We ran AM05 on the (10-10) surface plane of Ti2CN (P-3m1, no. 164) (10.4 Å film) and found that its N(E) within ~0.2 eV of EF is 0.597 states/eV per atom.
When the Ho-Pd-Pb compound HoPd2Pb (P63/mmc, no. 194) is calculated with r2SCAN (remark: 4f moments left out), the net spin moment is 0.0 μB/atom.
We ran r2SCAN on Ti2V7Fe (P4/mmm) and found that its calculated Eg is 0.0 eV.
When the V_N^0 defect (next to 3 Si) in Ge3Si3N8 (R3, no. 146) (28-atom cell, from the pure elements) is calculated with PBE (remark: doubtful: it includes the strain energy of another functional's geometry), the defect formation energy is 5.1 eV.
We ran PBE on lithium aluminum silicide (Li8Al3Si5) (P-43m, no. 215) and found that its formation energy from the elements is 0.0 eV per atom.
When USbAs (P4/nmm, no. 129) is calculated with r2SCAN+rVV10, the calculated density is 9.83 g/cc, the energy relative to competing phases is 35 meV atom⁻¹, the E_coh is 4.68 eV per atom and the N(EF) is 0.61 per eV per atom. In experiments on it, the density is 9.9 g/cm³ (Cu2Sb type, X-ray density, X-ray diffraction).
We ran HSE06 on scandium indium nitride (ScInN2) (P4/nmm, no. 129) and found that its calculated smallest direct gap is 1.694 eV.
We ran PBEsol on the (110) surface plane of rocksalt SrS (16.9 Å film) and found that its surface electron affinity is 2.2 eV.
We ran HSE06 on radium zinc arsenide (RaZn2As2) (I4/mmm, no. 139) and found that its calculated Eg is 0.5 eV.
We ran PBEsol on the Ta-W-Mo compound TaWMo2 (Fm-3m, no. 225) and found that its bulk modulus K is 276 GPa.
When an ultrathin sheet of GeBi2Te4 (-0.8% biaxial strain in its plane) is calculated with PBEsol, the lowest ω_opt(Γ) (< 0 if imaginary) is 31.72 cm^-1.
We ran r2SCAN+rVV10 on magnesium indium iodide (MgInI4) (P222, no. 16) and found that its formation energy from the elements is -0.8 eV per atom.